Computed values

trigonal Ba3Ti2SnO9 (P-3m1, #164) by HSE06+BSE -> binding energy of the lowest direct exciton 0.598 eV, energy of the lowest bright exciton 3.628 eV, refractive index at 589 nm with excitons 2.456
Xe (P63/mmc), at 2 GPa by HSE06+BSE -> binding energy of the lowest direct exciton 0.773 eV, energy of the lowest bright exciton 6.758 eV, refractive index at 589 nm with excitons 1.797 [experiment: Xe (solid, Fm-3m) at ambient pressure: exciton binding energy 1 eV (Γ(3/2) exciton series, VUV absorption exciton series), refractive index 1.49 (at 488 nm, 60 K)]
rhombohedral CdSiF6 (R-3, #148), biaxial ε∥ = +2%, (10-10) plane by HSE06+BSE -> binding energy of the lowest direct exciton 1.640 eV, energy of the lowest bright exciton 6.201 eV, refractive index at 589 nm with excitons 1.457
CaTeF6 (C2/m) by HSE06+BSE -> binding energy of the lowest direct exciton 1.937 eV, energy of the lowest bright exciton 3.807 eV, refractive index at 589 nm with excitons 1.694
cubic BaSrAlNbO6 (F-43m, #216) by HSE06+BSE -> binding energy of the lowest direct exciton 0.771 eV, refractive index at 589 nm with excitons 2.232
rhombohedral Y3ScO6 (R3, #146), +1.6% strain applied along the [0001] axis by HSE06+BSE -> binding energy of the lowest direct exciton 0.867 eV, energy of the lowest bright exciton 5.641 eV, refractive index at 589 nm with excitons 2.078
tetragonal BeNa2GeS4 (I-4, #82), cell parameters taken from BeAg2GeS4 by HSE06+BSE -> binding energy of the lowest direct exciton 0.883 eV, energy of the lowest bright exciton 3.983 eV, onset of strong absorption (10 per μm) 3.900 eV, reflectance at 589 nm 15.40 %, refractive index at 589 nm 2.292
KYS2 (P-3m1) by HSE06+BSE -> binding energy of the lowest direct exciton 0.559 eV, energy of the lowest bright exciton 3.492 eV, onset of strong absorption (10 per μm) 3.341 eV, reflectance at 589 nm 16.97 %, refractive index at 589 nm 2.401
tetragonal Cs2KZrOH5 (I4mm, #107) by G0W0+BSE -> binding energy of the lowest direct exciton 2.068 eV, energy of the lowest bright exciton 3.776 eV, refractive index at 589 nm with excitons 1.766
Ba3SrNb2O9 (P-3m1), -1.5% biaxial strain in the (10-10) plane by HSE06+BSE -> binding energy of the lowest direct exciton 0.722 eV, energy of the lowest bright exciton 4.028 eV, refractive index at 589 nm with excitons 2.200
rhombohedral MgLa2ZrO6 (R-3, #148), cell parameters taken from MgLa2TiO6 by HSE06+BSE (remark: doubtful) -> binding energy of the lowest direct exciton 0.659 eV, energy of the lowest bright exciton 5.702 eV, refractive index at 589 nm with excitons 2.176
orthorhombic NaNCO (Cmcm, #63) by G0W0+BSE -> binding energy of the lowest direct exciton 3.465 eV, refractive index at 589 nm with excitons 1.531
double perovskite Ba2ZnWO6, biaxial ε∥ = +3.6%, (110) plane by HSE06+BSE -> binding energy of the lowest direct exciton 0.885 eV, refractive index at 589 nm with excitons 2.286